Calculated properties

1. Sc₄Mn₃Al₁₆ [#123]: r2SCAN meta-GGA largest sphere-integrated spin magnetic moment 2.66 Bohr magnetons
2. Fe4O5 [Cmcm]: r²SCAN+U largest sphere-integrated spin magnetic moment 3.96 Bohr magnetons, ΔE (lowest non-altermagnetic order minus lowest altermagnetic order) -1.6 meV per magnetic atom
3. Ti₁₂CuAl₃ [#123]: r2SCAN meta-GGA largest sphere-integrated spin magnetic moment 0.87 Bohr magnetons
4. KGdTe2 [R-3m]: r²SCAN+rVV10 largest sphere-integrated spin magnetic moment 7.03 Bohr magnetons
5. Mn₂VO₅ [#15]: r²SCAN+U largest sphere-integrated spin magnetic moment 4.11 Bohr magnetons, mean spin-splitting energy over the uppermost 1 eV of the occupied bands 0.080 eV, mean spin splitting ⟨ΔE_s⟩ of the empty bands (lowest 1 eV) 0.091 eV, ΔE (lowest non-altermagnetic order minus lowest altermagnetic order) 3.4 meV per magnetic atom
6. Pt₃IrO₈ [#186]: r2SCAN meta-GGA largest sphere-integrated spin magnetic moment 0.34 Bohr magnetons, mean spin-splitting energy over the uppermost 1 eV of the occupied bands 0.010 eV, mean spin splitting ⟨ΔE_s⟩ of the empty bands (lowest 1 eV) 0.00 eV, ΔE (lowest non-altermagnetic order minus lowest altermagnetic order) 5.1 meV per magnetic atom
7. YUSi₂O₈ [#119]: r²SCAN+U largest sphere-integrated spin magnetic moment 0.90 Bohr magnetons
8. La₂Mn₂C₂N [#12]: r2SCAN meta-GGA largest sphere-integrated spin magnetic moment 2.27 Bohr magnetons